Calculated properties

Ba2MoO5 (P212121)
functional: r²SCAN
hydrostatic piezoelectric coefficient: 0.0 pC/N
largest piezoelectric shear coefficient: 2.9 pC/N
largest coupling of a shear thickness vibration: 0.1 %